DFT results

According to r2SCAN meta-GGA, monoclinic stannic oxide (SnO2) (space group C2/m, #12) has a magnetic moment of 0.00 μB per formula unit.
At the DFT (PBE) level, Sc2Zr2Ni4Si7 (space group I4/mmm) shows a magnetic moment of 0.00 μB per formula unit.
At the r²SCAN+rVV10 level, TiFeCoAl (space group F-43m) shows a magnetic moment of 0.00 μB per formula unit.
According to r2SCAN meta-GGA, tetragonal La12Ni2Pb3 (space group I4/mmm, #139) has a magnetic moment of 2.87 μB per formula unit.